Computed values

* SrB2O4 [C2]: PBEsol, harmonic PBEsol zero-point energy 104.3 meV per atom, S_vib (298 K, PBEsol) 119.0 J/(mol K)